First-principles data

Calculations on CSi7 in P-43m, no. 215 with PBE yield a cell volume V of 140.8 Å³ and a number of atoms in the cell of 8.
Calculations on Ag2HgTiO4 in P-3m1, no. 164 with MACE-MPA-0 (machine-learned potential) yield a cell volume V (8 atoms) of 115.6 Å³.
With PBEsol, we obtain for NaSr2AsI2 in P-6m2 a cell volume V (6 atoms) of 208.3 Å³.
Calculations on ScMo2B6 in P6/mmm, no. 191 with PBEsol yield a cell volume V of 158.9 Å³ and a number of formula units Z of 2.
With MACE-MPA-0+D3(BJ) (machine-learned potential), we obtain for Na2LiSb in F-43m a cell volume V (16 atoms) of 346.2 Å³ and a volume per atom of 21.63 Å³.
Calculations on ZrMo2O8 (zirconium(IV) molybdate) in P-3m1, no. 164 with HSE06+D3(BJ) yield a cell volume V of 169.7 Å³ and a number of atoms in the cell of 11.
Calculations on Zn2GaAl9 in P4/mmm, no. 123 with r2SCAN yield a cell volume V of 189.2 Å³, a number of atoms in the cell of 12 and a volume per atom of 15.77 Å³.
Calculations on AuPF6 in Fm-3m, no. 225 with SevenNet-l3i5 (machine-learned potential) yield a cell volume V of 591.6 Å³, a number of atoms in the cell of 32 and a volume per atom of 18.49 Å³.
With BLYP, we obtain for wurtsalt ZnZrN2 in P3m1 a cell volume V (Z = 1) of 51.93 Å³ and a volume per atom of 12.98 Å³.
Calculations on CsLaCdCl6 in P312, no. 149 with MACE-MPA-0 (machine-learned potential) yield a cell volume V of 354.4 Å³ and a number of formula units Z of 1.
With r2SCAN, we obtain for YRhPt2Ge2 in P-3m1, no. 164 a cell volume V of 103.9 Å³ and a number of atoms in the cell of 6.
Calculations on Nd3S2Cl5 in P2_1/c, no. 14 with r2SCAN+rVV10 yield a cell volume V (Z = 4) of 999.6 Å³.
With optB88-vdW, we obtain for Cs4H4TeSSe2 in Cm, no. 8 (remark: doubtful: it relaxed to a cell whose proportions differ from the given one's by over 8%) a cell volume V of 809.3 Å³ and a number of atoms in the cell of 24.
With rev-vdW-DF2, we obtain for NbPtS2Se2 in Cm, no. 8 (remark: doubtful: it relaxed to a cell whose proportions differ from the given one's by over 8%) a cell volume V of 244.9 Å³ and a number of formula units Z of 2.
With r2SCAN, we obtain for Lu6YOs3 in P4mm a cell volume V (10 atoms) of 240.4 Å³.
With PBEsol, we obtain for K2Cu2SiC3 in I4mm, no. 107 a cell volume V of 402.0 Å³ and a number of formula units Z of 2.